First-principles data

Calculations on B2 nickel monoaluminide with DFT-PBEsol yield a conventional cell volume of 23.46 Å³ and a number of atoms in the cell of 2. With DFT-r2SCAN, we obtain for Fe3Ni5Si [P4/mmm] a conventional cell volume (18 atoms) of 207.2 Å³.